Computed values

formula, space group, theory, remark, result
Lu7AgGe4O20, P1, r²SCAN, -, E_form -2.80 eV per atom
Mg6AgSn, P4/mmm, SevenNet-l3i5 (machine-learned potential), without LO-TO splitting, highest Γ-point phonon frequency 226 1/cm